r2SCAN predicts that Mo2C [P-3m1] has a conventional cell volume of 37.48 Å³, a number of atoms in the cell of 3 and a volume per atom of 12.49 Å³.
WC predicts that Rh2 Si1 Ti1 [Fmmm] has a volume of the conventional unit cell (Z = 4) of 217.4 Å³.
SCAN predicts that ceria (CeO2) [Fm-3m] has a cell volume V (Z = 4) of 159.6 Å³.
PBEsol predicts that chalcopyrite MgSiAs2 [I-42d] has a conventional cell volume of 374.2 Å³ and a number of atoms in the cell of 16.
PBEsol predicts that Mn1 Mo1 Ru1 Zn1 [F-43m] has a unit cell volume of 210.9 Å³, a number of atoms in the cell of 16 and a volume per atom of 13.18 Å³.
PBEsol predicts that As1 Ga2 In2 N3 [R3m] has a unit cell volume (hexagonal axes) of 383.4 Å³, a number of formula units Z of 3 and a volume per atom of 15.97 Å³.
r2SCAN+rVV10 predicts that Co2B [I4/mcm] has a conventional cell volume (Z = 4) of 102.5 Å³.
r2SCAN+U predicts that Cd1 F6 Sn1 V1 [P-31c] has a cell volume (Z = 2) of 275.9 Å³.
r2SCAN+D3(BJ)-ATM predicts that Al1 Cu2 In1 S3 Se1 [P1] has a unit-cell volume of 162.2 Å³, a number of formula units Z of 1 and a volume per atom of 20.28 Å³.
HSE06 predicts that S5 Sn1 Sr4 [Imm2] has a unit cell volume (20 atoms) of 542.6 Å³.
PBE predicts that Ac1 Ba1 Li1 Te3 [Cmcm] has a unit cell volume (Z = 4) of 889.4 Å³.
HSE06 gives CuHg2AlTe4 [Pmn21] a unit cell volume of 499.8 Å³, a number of formula units Z of 2 and a volume per atom of 31.24 Å³.
PET-MAD-S 1.6 (machine-learned potential) predicts that Al1 Cu1 Pd1 Rh1 [F-43m] has a unit cell volume (Z = 4) of 211.2 Å³.
r2SCAN+U predicts that Li3NiCoMnO6 [C2] has a volume of the conventional unit cell of 201.1 Å³, a number of formula units Z of 2 and a volume per atom of 8.380 Å³.
LDA gives Ir1 Ni3 Sn4 [R3m] a cell volume (hexagonal axes, Z = 3) of 393.9 Å³.
HSE06 gives Cu2 Pd3 V1 [P4/mmm] a conventional cell volume (6 atoms) of 81.62 Å³ and a volume per atom of 13.60 Å³.
vdW-DF-C09 predicts that Ca2 Rh1 Zn3 [R-3m] has a unit cell volume (hexagonal axes, Z = 3) of 326.8 Å³ and a volume per atom of 18.16 Å³.
r2SCAN+rVV10 predicts that Ba4 S5 Sn1 [I4] has a volume of the unit cell of 626.0 Å³ and a number of atoms in the cell of 20.
r2SCAN+SOC gives Al3 Cu2 [P-3m1] a unit cell volume of 72.71 Å³, a number of atoms in the cell of 5 and a volume per atom of 14.54 Å³.
vdW-DF-cx gives La1 Mg3 [I4/mmm] a unit cell volume of 428.0 Å³ and a number of atoms in the cell of 16.
r2SCAN gives Al1 Re2 W1 [Fm-3m] a volume of the unit cell of 236.0 Å³ and a number of atoms in the cell of 16.
PBE+U gives Fe1 O7 V3 [R-3] a unit cell volume (hexagonal axes) of 773.5 Å³ and a number of atoms in the cell of 66.
r2SCAN+rVV10 gives Ga1 La1 Te2 [P2₁/m] a unit cell volume (Z = 2) of 234.9 Å³.
PET-MAD-S 1.6+D3(BJ) (machine-learned potential) gives As1 I1 Mg1 Zn1 [P3m1] a cell volume V of 113.8 Å³ and a number of atoms in the cell of 4.